Computed values

Th$_{3}$Ir$_{3}$PbSn$_{2}$ (space group Amm2) | PBEsol | cell volume 403.2 Å³ | number of formula units Z 2
K$_{2}$ZrF$_{6}$ (space group P$\bar{6}$2m) | r2SCAN+rVV10 | cell volume 121.7 Å³ | number of atoms in the cell 9